When V2O5(001) on SrF2(111) is calculated with r²SCAN+rVV10, the interface separation energy is 0.217 J/m^2, the minimum interfacial distance is 2.71 Å and the potential step due to the interface dipole is -0.249 eV.
We ran r2SCAN meta-GGA on Ga3PtHf4 in #25 and found that its CIE 1976 lightness is 76, its color coordinate a* is 1, its b* (CIELAB color) is 6 and its chroma C* is 6.